Mg$_{2}$AlTaO$_{6}$ in R3 by r2SCAN+rVV10 → magnetic moment 0.00 μB/formula unit
LiFe$_{4}$GaO$_{8}$ in F-43m by r2SCAN+U → total spin moment per formula unit 0.00 μB